Calculated properties

Within r2SCAN, Co2NiSi [F-43m] is found to have a density of 7.89 g/cm³, an energy above competing phases of 95 meV/atom, a cohesive energy of 4.92 eV/atom and a states at Fermi level of 0.43 per eV per atom.
Within r2SCAN+rVV10, Mn₃ZrS₅ [C2/m] is found to have a density of 4.31 g/cm³, an energy above competing phases of 18 meV/atom and a cohesive energy of 4.84 eV/atom.
Fe2CoGa [F-43m] was studied in OFR2, where its density equals 8.81 g/cm³ and its states at Fermi level equals 0.87 per eV per atom.
Y₂PdPb₆ [Fm-3m] was studied in r2SCAN, where its density equals 9.76 g/cm³, its energy above competing phases equals 239 meV/atom, its cohesive energy equals 3.45 eV/atom and its states at Fermi level equals 0.65 per eV per atom.
Within r2SCAN, BiAlO₄ [I4₁md] is found to have a density of 7.38 g/cm³, an energy above competing phases of 97 meV/atom and a cohesive energy of 4.72 eV/atom.
Y₃MgRu [Fmmm] was studied in r2SCAN (remark: elastically unstable), where its density equals 4.97 g/cm³.
Sr₅Ag₆Hg(AsO₄)₆ [P-1] was studied in r2SCANh, where its density equals 5.63 g/cm³.
TaNiAs [Pnma] was studied in r2SCAN, where its density equals 12.41 g/cm³, its energy above competing phases equals 36 meV/atom, its cohesive energy equals 5.61 eV/atom and its states at Fermi level equals 0.12 per eV per atom.
CaMg₃Se₄ [P4/mmm] was studied in r2SCAN+rVV10, where its density equals 4.08 g/cm³, its energy above competing phases equals 38 meV/atom and its cohesive energy equals 3.96 eV/atom.
Li₃PtGe₃ [P-4m2] was studied in PBEsol, where its density equals 6.70 g/cm³, its energy above competing phases equals 37 meV/atom and its states at Fermi level equals 0.19 per eV per atom.
Within r2SCAN, YFeB2 [Pnma] is found to have a density of 5.84 g/cm³, an energy above competing phases of 61 meV/atom, a cohesive energy of 5.71 eV/atom and a states at Fermi level of 0.27 per eV per atom.
Within r2SCAN, Cs₃BaPb₂Po(CO₃)₂F₃ [P3m1] is found to have a density of 5.52 g/cm³, an energy above competing phases of 22 meV/atom and a cohesive energy of 4.67 eV/atom.
Within r2SCAN+rVV10, amorphous Ge50Sb19S31 (remark: a learned potential made the glass) is found to have a density of 4.582 g/cm³, a Young's modulus of 44.175 GPa, a mean coordination of 3.193, a mean bond length of 2.489 Å and a formation energy of -0.027 eV/atom.
Within r2SCAN, LuP2O2N3 [P21/c] is found to have a density of 5.82 g/cm³, an energy above competing phases of -40 meV/atom and a cohesive energy of 5.75 eV/atom.
Within r2SCAN, Ca₂La₂CuSb₄S₁₂ [P1] is found to have a density of 4.31 g/cm³, an energy above competing phases of 79 meV/atom, a cohesive energy of 4.10 eV/atom and a states at Fermi level of 0.28 per eV per atom.
Within r2SCAN+U, perovskite CuSeO₃ [Pnma] is found to have a density of 5.40 g/cm³ and an energy above competing phases of 17 meV/atom.
Tl₉GaTi₃O₁₂ [Pm] was studied in r2SCAN, where its density equals 7.71 g/cm³ and its energy above competing phases equals 23 meV/atom.
ZnSc₃InGa₄TiO₁₅ [C2/m] was studied in r2SCAN, where its density equals 4.98 g/cm³ and its cohesive energy equals 5.68 eV/atom.
YSiBO₅ [C2/c] was studied in r2SCAN, where its density equals 4.78 g/cm³, its energy above competing phases equals 116 meV/atom and its cohesive energy equals 6.78 eV/atom.
Within r2SCAN, CaCdGe [P-62m] is found to have a density of 5.43 g/cm³, an energy above competing phases of -62 meV/atom, a cohesive energy of 2.92 eV/atom and a states at Fermi level of 0.04 per eV per atom.
Lu₂Y₂C₃ [Cmmm] was studied in r2SCAN+rVV10, where its density equals 7.52 g/cm³, its energy above competing phases equals 94 meV/atom, its cohesive energy equals 6.26 eV/atom and its states at Fermi level equals 0.48 per eV per atom.
Experiment gives Sn2P2S6 (Pc) a density of 3.54 g/cm³ (298 K). Within r2SCAN+rVV10, monoclinic ferroelectric Sn₂P₂S₆ is found to have a density of 3.50 g/cm³, an energy above competing phases of -26 meV/atom and a cohesive energy of 3.68 eV/atom.
Within r2SCAN+U, Mg₂NiO₄ [Imma] is found to have a density of 4.05 g/cm³ and an energy above competing phases of 95 meV/atom.
Ta2Mo3 [C2/m] was studied in r2SCAN, where its density equals 13.06 g/cm³, its mean distance to the nearest neighbour equals 2.713 Å, its lattice constant a equals 13.07 Å, its lattice constant b equals 4.522 Å, its lattice constant c equals 2.820 Å and its β of the conventional cell equals 97.61 °.
Ga2GeS [Pna21] was studied in r2SCAN, where its density equals 4.59 g/cm³, its energy above competing phases equals 18 meV/atom and its cohesive energy equals 3.49 eV/atom.
Bi₃SbS₆ [P2₁/m] was studied in r2SCAN+rVV10, where its density equals 6.02 g/cm³, its energy above competing phases equals 32 meV/atom and its cohesive energy equals 3.28 eV/atom.
Within r2SCAN, CoNiV₄Se₈ [P-1] is found to have a density of 6.647 g/cm³, a mean distance to the nearest neighbour of 2.425 Å, a lattice constant a of 6.639 Å, a lattice constant b of 6.776 Å, a lattice constant c of 6.787 Å and a mean distance from Ni to its 6 nearest neighbours of 2.481 Å.
Within r2SCAN, Al₅Rh(BO₃)₆ [P-3] is found to have a density of 4.03 g/cm³, an energy above competing phases of 6 meV/atom and a cohesive energy of 6.47 eV/atom.
Within r2SCAN+rVV10, amorphous Ta₀.₇₆Bi₀.₂₄O₂.₂₆ (remark: a learned potential made the glass) is found to have a density of 7.77 g/cm³.
TaAlGe [Fdd2] was studied in r2SCAN, where its density equals 9.68 g/cm³, its energy above competing phases equals 17 meV/atom, its cohesive energy equals 5.44 eV/atom and its states at Fermi level equals 0.28 per eV per atom.
CuAlMo2O8 [P-1] was studied in r2SCAN, where its density equals 3.78 g/cm³, its energy above competing phases equals 38 meV/atom and its cohesive energy equals 5.57 eV/atom.
amorphous Ag₀.₀₈Si₀.₂₉S₀.₆₃ was studied in r2SCAN+rVV10 (remark: a learned potential made the glass), where its density equals 2.60 g/cm³.